Calculated properties

- ThHfTe4I4 (C2): r²SCAN+rVV10 net moment per formula unit 0.00 μB
- Ba2AlWO6 (I4/mmm): r²SCAN+U net moment per formula unit 0.00 μB
- CsScHf3Zr8N16 (R3m): r2SCAN total spin moment 0.00 μB per formula unit
- Ce2CuRuSi2 (P-4m2, no. 115): PBEsol+SOC (remark: doubtful: the run may have ended in a false, metastable or unconverged electronic or spin state; another spin order may be lower) total spin moment per formula unit 1.29 μB
- Ca3Rh8B6 (Fmmm, no. 69): r2SCAN net magnetic moment 0.00 μB per formula unit
- MnVOF3 (Amm2): r²SCAN+rVV10 magnetic moment per formula unit 3.0 μB
- FeCoGeSi (P21, no. 4): PBEsol M_tot per f.u. 1.03 μ_B
- KLuF4 (P4/mmm, no. 123): r2SCAN total magnetic moment 0.00 μB/formula unit
- Na2Mn3GaO8 (C2/c, no. 15): PBE+U (remark: another spin order may be lower) magnetic moment 10.00 μB per formula unit
- KCrP2O7 (P21/c, no. 14): r²SCAN+U net magnetic moment 0.00 μB per formula unit
- K2HfSe3 (C2/c, no. 15): r²SCAN+rVV10 M_tot per f.u. 0.00 μ_B
- Ce2Ni3ZnSi4 (P-4m2): r2SCAN total magnetic moment 0.00 μB per formula unit